{"compound": "LiAgTe2F10", "space_group": "C2", "method": "r2SCAN+D4", "net moment [μB/formula unit]": 0.00}
{"compound": "AlFeLa2Se6", "space_group": "No. 225", "method": "GGA-PBEsol", "remark": "another spin order may be lower", "net moment [μB/formula unit]": 2.47}
{"compound": "LiRuAlSi", "space_group": "P4mm", "method": "r²SCAN", "net moment [μB/formula unit]": 0.00}
{"compound": "Fe3MnSi4", "space_group": "No. 146", "method": "r²SCAN", "net moment [μB/formula unit]": 5.16}
{"compound": "Fe4GeO8", "space_group": "No. 2", "method": "r²SCAN", "net moment [μB/formula unit]": 0.00}
{"compound": "ZrO7N2", "space_group": "No. 15", "method": "r2SCAN+rVV10", "net moment [μB/formula unit]": 0.00}
{"compound": "InCo3", "space_group": "No. 63", "method": "r²SCAN", "net moment [μB/formula unit]": 0.00}
{"compound": "HgVSbCl6", "space_group": "P312", "method": "r2SCAN+U+rVV10", "net moment [μB/formula unit]": 2.00}
{"compound": "WSe5", "space_group": "P-3", "method": "r2SCAN+rVV10", "net moment [μB/formula unit]": 0.00}
{"compound": "TiScY2O6", "space_group": "No. 87", "method": "HSE06+D3(BJ)-ATM", "remark": "another spin order may be lower", "net moment [μB/formula unit]": 0.97}
{"compound": "PuSF", "space_group": "No. 129", "method": "PBEsol+U", "net moment [μB/formula unit]": 5.00}
{"compound": "wurtzite MgSe", "space_group": "No. 186", "method": "r²SCAN", "net moment [μB/formula unit]": 0.00}
{"compound": "VPdTe2", "space_group": "No. 53", "method": "r2SCAN+rVV10", "net moment [μB/formula unit]": 0.00}
{"compound": "ZnYAs2", "space_group": "No. 129", "method": "r²SCAN", "net moment [μB/formula unit]": 0.00}
{"compound": "Nb2Cr4Al3C3", "space_group": "C2/c", "method": "r²SCAN", "net moment [μB/formula unit]": 0.00}
{"compound": "AlAuHf", "space_group": "No. 216", "method": "r²SCAN", "net moment [μB/formula unit]": 0.00}
{"compound": "GaInSeS2", "space_group": "No. 36", "method": "r2SCAN+rVV10", "net moment [μB/formula unit]": 0.00}
{"compound": "CrKO3F", "space_group": "No. 1", "method": "r²SCAN", "net moment [μB/formula unit]": 0.00}
{"compound": "TaMoO4", "space_group": "P21/c", "method": "GGA-PBE", "remark": "other calculations of this phase find no net moment", "net moment [μB/formula unit]": 2.95}
{"compound": "HfSi2O6", "space_group": "C2/c", "method": "r2SCAN+rVV10", "net moment [μB/formula unit]": 0.00}
{"compound": "Cs8Mo3O16As", "space_group": "No. 1", "method": "r2SCAN+U", "remark": "the magnetic order is undecided", "net moment [μB/formula unit]": 1.00}
{"compound": "Sr2GeSe2S2", "space_group": "No. 40", "method": "r2SCAN+rVV10", "net moment [μB/formula unit]": 0.00}
{"compound": "Mn2VTiB2", "space_group": "No. 42", "method": "LDA", "remark": "another spin order may be lower", "net moment [μB/formula unit]": 0.70}
{"compound": "TlMo3S3", "space_group": "P63/m", "method": "r2SCAN+rVV10", "net moment [μB/formula unit]": 0.00}
{"compound": "NiCuKSe2", "space_group": "No. 119", "method": "r²SCAN", "net moment [μB/formula unit]": 0.00}
{"compound": "Sn3Lu2Ge", "space_group": "No. 11", "method": "r²SCAN", "net moment [μB/formula unit]": 0.00}
{"compound": "Al13La16", "space_group": "No. 189", "method": "GGA-PBEsol", "net moment [μB/formula unit]": 0.00}
{"compound": "Mn2S3", "space_group": "R-3c", "method": "GGA-PBE", "remark": "not the ground state", "net moment [μB/formula unit]": 4.00}
{"compound": "C6H18Cr2N12", "space_group": "No. 148", "method": "vdW-DF-C09", "remark": "another spin order may be lower", "net moment [μB/formula unit]": 6.00}
{"compound": "Y3O4Cl", "space_group": "No. 63", "method": "HSE", "net moment [μB/formula unit]": 0.00}
{"compound": "Tl2Cu2USe4", "space_group": "C2/m", "method": "r2SCAN+rVV10", "net moment [μB/formula unit]": 2.00}
{"compound": "Ag2HgGeSe3S", "space_group": "Cm", "method": "r2SCAN+rVV10", "net moment [μB/formula unit]": 0.00}